Calculations on Li4Ca3Ge2N6 (C2/m) with r2SCAN yield a Ge quadrupolar coupling magnitude of 51.9 MHz and a frequency of the uppermost Ge NQR line of 8.08 MHz.

With r2SCAN+rVV10 and r2SCAN, we obtain for GaGeSbSe (P3m1) (remark: signs depend on the cell's orientation) a piezoelectric polarisation per unit strain, e15 of 0.02 C/m², a piezoelectric polarisation per unit strain, e22 of 0.28 C/m², a piezoelectric polarisation per unit strain, e31 of 0.23 C/m² and a piezoelectric polarisation per unit strain, e33 of -0.16 C/m².